DFT results

orthorhombic InGaPSb (Pmm2) | DFT-PBE | cell volume (4 atoms): 112.5 Å³
orthorhombic Ti4LiCu (Cmmm) | DFT-PBEsol | cell volume (12 atoms): 183.1 Å³ | volume per atom: 15.26 Å³
YMn2O5 (Pbam) | DFT-HSE06 | cell volume (32 atoms): 347.2 Å³ | volume per atom: 10.85 Å³
Sr2ZrAlO6 (Fm-3m) | DFT-PBEsol | cell volume (Z = 4): 494.1 Å³
rhombohedral Co3NiSi4 (R3) | CHGNet 0.3.0 (machine-learned potential) | cell volume (hexagonal axes, Z = 3): 264.2 Å³ | volume per atom: 11.01 Å³
tetragonal Li2BaPt2 (P4/mmm) | DFT-r2SCAN | cell volume (Z = 1): 103.1 Å³
hexagonal Cs2NaAs (P63/mmc) | DFT-PBEsol (remark: doubtful: it relaxed to a cell whose proportions differ from the given one's by over 8%) | cell volume: 309.4 Å³ | number of formula units Z: 2
monoclinic Tl2Cu2ZrS4 (C2/m) | DFT-PBEsol | cell volume (Z = 2): 363.9 Å³